Computed values

crystal & space group & functional & result \\
\hline
HgAsP & R3m & HSE06 + SOC & Seebeck coefficient S (undoped, DOS scattering, 600 K) -474 μV K⁻¹; Seebeck coefficient S (undoped, DOS scattering, 900 K) -271 μV K⁻¹ \\
BaCu2P4 & Fddd & HSE06 + SOC & Seebeck coefficient S (undoped, DOS scattering, 300 K) 8 μV K⁻¹; Seebeck coefficient S (undoped, DOS scattering, 600 K) 10 μV K⁻¹; Seebeck coefficient S (undoped, DOS scattering, 900 K) 6 μV K⁻¹ \\